First-principles data

(110) Ag₂GeS₂Se surface (Cmc2₁, no. 36), 18.0 Å thick
functional: DFT-PBEsol
surface electron affinity: 4.78 eV